Calculated properties

Formula & Symmetry & Theory & Remark & Net moment [μB per formula unit] \\
\hline
NiAs-type manganese monoxide & - & HSE06 & - & 0.00 \\
CsLaSiO4 & P212121 & r2SCAN & - & 0.00 \\
CuF$_6$Pd & P-1 & r2SCAN & - & 1.00 \\
pentaniobium trisilicide (Nb$_5$Si$_3$) & I4/mcm & r2SCAN & - & 0.00 \\
K$_3$OsS$_4$ & I4/mmm & PBEsol+SOC & another spin order may be lower & 0.53 \\
VPSe & Immm & BEEF-vdW & - & 0.35 \\
Sr2Ca6Ir & Fm-3m & r2SCAN & the magnetic order is undecided & 0.00 \\
FeScSi & Pnma & PBEsol & - & 0.00 \\
Ca$_4$MnO$_5$ & C2/m & r2SCAN & - & 0.00 \\
Cd$_2$Cl$_2$Cs$_3$F$_5$ & I4/mmm & r2SCAN & - & 0.00 \\
Na2Mg5HfTa4Ru4 & I4mm & r2SCAN & - & 0.00 \\
Zr2FeIn & P4/mmm & optB86b-vdW & - & 0.64 \\
MnO$_6$RhV & P-31c & r2SCAN+U & - & 0.00 \\
AuCrTe4 & P2/m & r2SCAN+rVV10 & - & 0.00 \\
GeS$_4$Ta & Imm2 & r2SCAN+rVV10 & - & 0.00 \\
AsCrZr & P-62m & r2SCAN & - & 2.51 \\
TiAlSi & Cmcm & r2SCAN & - & 0.00 \\
NiP$_4$Si & P2/m & r2SCAN & - & 0.00 \\
IrSbP & P21/c & r2SCAN & - & 0.00 \\
IrNbTe$_5$ & Cmcm & r2SCAN+rVV10 & - & 0.00 \\
HfAs2O7 & R-3 & r2SCAN & - & 0.00 \\
BaCl$_2$OSr & C2/m & r2SCAN & - & 0.00 \\
FrKMnF5 & Pmmm & HSE06 & - & 0.00 \\
chromium dioxide (CrO$_2$) & R-3m & r2SCAN & the magnetic order is undecided & 2.00 \\
Hf2TaCl & R-3m & r2SCAN+rVV10 & - & 0.00 \\
hematite (iron(III) oxide) & - & r2SCAN+rVV10 & in its own antiferromagnetic order & 0.00 \\
silver chromium diselenide (AgCrSe$_2$) & R3m & PBE+rVV10L+U & other calculations of this phase find no net moment & 3.0 \\
Co$_2$Pd$_4$Sc$_3$Sn$_3$ & I4/mmm & LDA & - & 0.00 \\
I$_2$MnNi & R3m & r2SCAN+rVV10 & - & 0.00 \\
Na2SrP2 & I4/mmm & HSE06 & - & 0.00 \\
CoF$_6$RbRh & Imma & r2SCAN & - & 0.00 \\
CrO$_5$SiTi & C2/c & r2SCAN+U & - & 0.00 \\